Calculated properties

We ran DFT-HSE06 on the hafnium–scandium complex (HfAl–ScAl) in 2H-AlN and found that its E_bind for (Hf_Al-Sc_Al)^{•} from Hf_Al^{•} + Sc_Al^{×} (energy released on pairing) is 0.01 eV, its E_bind for (Hf_Al-Sc_Al)^{×} from Hf_Al^{×} + Sc_Al^{×} (energy released on pairing) is 0.52 eV and its E_bind for (Hf_Al-Sc_Al)′ from Hf_Al′ + Sc_Al^{×} (energy released on pairing) is 0.78 eV.